DFT results

We ran r2SCAN shifted to the HSE06 gap on Cu2SiS3 [Imm2] and found that its calculated absorption onset relative to the band gap is 0.22 eV, its direct-transition absorption onset at α = 10 × 10⁴ cm⁻¹ is 2.29 eV, its coefficient of direct absorption for 589 nm light is 6.2 per μm and its theoretical maximum power conversion efficiency of a 0.5 μm thick solar cell from direct absorption is 26.7 %. When HfIn3Se8Y3 [R-3m] is calculated with r2SCAN+rVV10 shifted to the HSE06 gap, the calculated absorption onset relative to the band gap is 1.18 eV, the direct-transition absorption onset at α = 10 × 10⁴ cm⁻¹ is 2.30 eV, the coefficient of direct absorption for 589 nm light is 5.3 per μm and the theoretical maximum power conversion efficiency of a 0.5 μm thick solar cell from direct absorption is 7.6 %. We ran r2SCAN shifted to the HSE06 gap+SOC on BrCl3Cs2Pb [I4mm] and found that its calculated absorption onset relative to the band gap is 0.00 eV, its direct-transition absorption onset at α = 10 × 10⁴ cm⁻¹ is 3.76 eV, its coefficient of direct absorption for 589 nm light is 0.00 per μm and its theoretical maximum power conversion efficiency of a 0.5 μm thick solar cell from direct absorption is 15.3 %. When CdS [P6_3mc] is calculated with r2SCAN+rVV10 shifted to the HSE06 gap, the calculated absorption onset relative to the band gap is 0.02 eV, the direct-transition absorption onset at α = 10 × 10⁴ cm⁻¹ is 3.42 eV, the coefficient of direct absorption for 589 nm light is 0.00 per μm and the theoretical maximum power conversion efficiency of a 0.5 μm thick solar cell from direct absorption is 18.4 %. We ran r2SCAN+rVV10 shifted to the HSE06 gap on AlBiCdTe [R3m] and found that its calculated absorption onset relative to the band gap is 0.10 eV, its direct-transition absorption onset at α = 10 × 10⁴ cm⁻¹ is 2.11 eV, its coefficient of direct absorption for 589 nm light is 9.9 per μm and its theoretical maximum power conversion efficiency of a 0.5 μm thick solar cell from direct absorption is 19.4 %. When CuSn2TeS3 [R-3m] is calculated with r2SCAN+rVV10 shifted to the HSE06 gap, the calculated absorption onset relative to the band gap is 0.69 eV, the direct-transition absorption onset at α = 10 × 10⁴ cm⁻¹ is 1.45 eV, the coefficient of direct absorption for 589 nm light is 15 per μm and the theoretical maximum power conversion efficiency of a 0.5 μm thick solar cell from direct absorption is 8.1 %. When NaSr2GaP3 [C2/m] is calculated with r2SCAN shifted to the HSE06 gap, the calculated absorption onset relative to the band gap is 1.03 eV, the direct-transition absorption onset at α = 10 × 10⁴ cm⁻¹ is 2.58 eV, the coefficient of direct absorption for 589 nm light is 2.5 per μm and the theoretical maximum power conversion efficiency of a 0.5 μm thick solar cell from direct absorption is 13.3 %. When ClI4Pa [I4/m] is calculated with r2SCAN+rVV10 shifted to the HSE06 gap, the calculated absorption onset relative to the band gap is 0.28 eV, the direct-transition absorption onset at α = 10 × 10⁴ cm⁻¹ is 2.72 eV, the coefficient of direct absorption for 589 nm light is 0.00 per μm and the theoretical maximum power conversion efficiency of a 0.5 μm thick solar cell from direct absorption is 11.0 %. When BrH2Nd [R-3m] is calculated with r2SCAN+rVV10 shifted to the HSE06 gap (remark: 4f levels left out), the calculated absorption onset relative to the band gap is 0.21 eV, the direct-transition absorption onset at α = 10 × 10⁴ cm⁻¹ is 2.71 eV, the coefficient of direct absorption for 589 nm light is 0.00 per μm and the theoretical maximum power conversion efficiency of a 0.5 μm thick solar cell from direct absorption is 7.9 %. We ran r2SCAN+U shifted to the HSE06 gap on CaMo2O10P2 [C2/c] and found that its calculated absorption onset relative to the band gap is 0.08 eV, its direct-transition absorption onset at α = 10 × 10⁴ cm⁻¹ is 1.80 eV and its theoretical maximum power conversion efficiency of a 0.5 μm thick solar cell from direct absorption is 26.7 %. We ran r2SCAN+rVV10 shifted to the HSE06 gap on AuScTe2 [P2_1/c] and found that its calculated absorption onset relative to the band gap is 0.15 eV, its direct-transition absorption onset at α = 10 × 10⁴ cm⁻¹ is 1.85 eV, its coefficient of direct absorption for 589 nm light is 29 per μm and its theoretical maximum power conversion efficiency of a 0.5 μm thick solar cell from direct absorption is 29.1 %. We ran r2SCAN shifted to the HSE06 gap on AgInS4Zr [Imma] and found that its calculated absorption onset relative to the band gap is 0.16 eV, its direct-transition absorption onset at α = 10 × 10⁴ cm⁻¹ is 2.33 eV, its coefficient of direct absorption for 589 nm light is 5.4 per μm and its theoretical maximum power conversion efficiency of a 0.5 μm thick solar cell from direct absorption is 26.8 %.